Calculated properties

When V12RhPt3 (Pmmm) is calculated with r²SCAN, the field gradient Vzz (Rh) is 0.39 ×10²¹ V/m² and the field gradient's asymmetry (Rh) is 0.34. We ran r²SCAN on In₇Pt₂Zr (I4/mmm) and found that its field gradient Vzz (Zr) is -2.15 ×10²¹ V/m², its field gradient's asymmetry (Zr) is 0.00, its quadrupole coupling size (Zr) is 9.17 MHz and its highest NQR line (Zr) is 2.75 MHz. When MoCs₆P₄ (P6₃mc) is calculated with r2SCAN+rVV10, the field gradient Vzz (Mo) is 1.20 ×10²¹ V/m², the field gradient's asymmetry (Mo) is 0.00, the quadrupole coupling size (Mo) is 0.638 MHz and the highest NQR line (Mo) is 0.192 MHz. We ran r²SCAN on Zn₁₅Mg₂Ca₂ (R3̄m) and found that its field gradient Vzz (Ca) is 0.33 ×10²¹ V/m², its field gradient's asymmetry (Ca) is 0.00, its quadrupole coupling size (Ca) is 0.324 MHz, its highest NQR line (Ca) is 0.069 MHz, its field gradient Vzz (Mg) is 0.65 ×10²¹ V/m² and its field gradient's asymmetry (Mg) is 0.00. When Ba2Pd6SiB (R-3m) is calculated with r²SCAN, the field gradient Vzz (Ba) is -2.87 ×10²¹ V/m², the field gradient's asymmetry (Ba) is 0.00, the quadrupole coupling size (Ba) is 16.4 MHz, the highest NQR line (Ba) is 8.19 MHz, the field gradient Vzz (Pd) is -8.51 ×10²¹ V/m² and the field gradient's asymmetry (Pd) is 0.04. We ran r2SCAN+rVV10 on CuLuSrTeSe₂ (Cmcm) and found that its field gradient Vzz (Te) is -7.85 ×10²¹ V/m², its field gradient's asymmetry (Te) is 0.49, its field gradient Vzz (Se) is 8.21 ×10²¹ V/m² and its field gradient's asymmetry (Se) is 0.40. We ran r2SCAN+U+rVV10 on MnBaTl₂Cl₆ (P2₁/c) and found that its field gradient Vzz (Tl) is -3.90 ×10²¹ V/m², its field gradient's asymmetry (Tl) is 0.81, its field gradient Vzz (Ba) is 4.31 ×10²¹ V/m², its field gradient's asymmetry (Ba) is 0.80, its quadrupole coupling size (Ba) is 24.6 MHz and its highest NQR line (Ba) is 13.5 MHz. When Al₂GaTe₃ (C2/m) is calculated with r2SCAN+rVV10, the field gradient Vzz (Ga) is -10.0 ×10²¹ V/m², the field gradient's asymmetry (Ga) is 0.03, the quadrupole coupling size (Ga) is 41.5 MHz and the highest NQR line (Ga) is 20.7 MHz. We ran r2SCAN+rVV10 on Au₃Rb₃Sb₂ (R3̄m) and found that its field gradient Vzz (Sb) is 0.96 ×10²¹ V/m², its field gradient's asymmetry (Sb) is 0.00, its quadrupole coupling size (Sb) is 12.6 MHz and its highest NQR line (Sb) is 3.77 MHz. We ran r²SCAN on Fe₄Ta (I4/m) and found that its field gradient Vzz (Ta) is 3.09 ×10²¹ V/m², its field gradient's asymmetry (Ta) is 0.00, its quadrupole coupling size (Ta) is 237 MHz, its highest NQR line (Ta) is 50.8 MHz, its field gradient Vzz (Fe) is 0.58 ×10²¹ V/m² and its field gradient's asymmetry (Fe) is 0.21. We ran r²SCAN on ScCrAl5 (P4/mmm) and found that its field gradient Vzz (Sc) is -2.40 ×10²¹ V/m², its field gradient's asymmetry (Sc) is 0.00, its quadrupole coupling size (Sc) is 12.8 MHz, its highest NQR line (Sc) is 2.73 MHz, its field gradient Vzz (Cr) is -0.04 ×10²¹ V/m² and its field gradient's asymmetry (Cr) is 0.00. We ran r²SCAN on PdNiLaSi₂ (I4̄m2) and found that its field gradient Vzz (Si) is 2.37 ×10²¹ V/m² and its field gradient's asymmetry (Si) is 0.14. When La₄PNTe₂ (P2/m) is calculated with r2SCAN+rVV10, the field gradient Vzz (P) is 0.63 ×10²¹ V/m², the field gradient's asymmetry (P) is 0.22, the field gradient Vzz (N) is -0.66 ×10²¹ V/m², the field gradient's asymmetry (N) is 0.10, the quadrupole coupling size (N) is 0.325 MHz and the highest NQR line (N) is 0.252 MHz. When RbTlMgBr6 (P312) is calculated with r2SCAN+rVV10, the field gradient Vzz (Mg) is -0.075 ×10²¹ V/m², the field gradient's asymmetry (Mg) is 0.00, the quadrupole coupling size (Mg) is 0.362 MHz, the highest NQR line (Mg) is 0.109 MHz, the field gradient Vzz (Br) is 24.3 ×10²¹ V/m² and the field gradient's asymmetry (Br) is 0.72. We ran r2SCAN+U on MnSrF₄ (I4₁/a) and found that its field gradient Vzz (Sr) is -0.51 ×10²¹ V/m², its field gradient's asymmetry (Sr) is 0.00, its quadrupole coupling size (Sr) is 3.79 MHz, its highest NQR line (Sr) is 0.632 MHz, its field gradient Vzz (Mn) is 1.67 ×10²¹ V/m² and its field gradient's asymmetry (Mn) is 0.00. We ran r2SCAN+rVV10 on YSbSe₃ (R3̄) and found that its field gradient Vzz (Y) is 1.17 ×10²¹ V/m², its field gradient's asymmetry (Y) is 0.00, its field gradient Vzz (Sb) is -0.76 ×10²¹ V/m², its field gradient's asymmetry (Sb) is 0.00, its quadrupole coupling size (Sb) is 9.91 MHz and its highest NQR line (Sb) is 2.97 MHz.